Ba2Au4AlGe3 (P-4m2) by DFT-r2SCAN => optical absorption per unit volume of a small spherical particle in water between 400 and 700 nm 20 μm²/μm³, optical absorption per unit volume of a small spherical particle in water between 700 and 1350 nm 6.9 μm²/μm³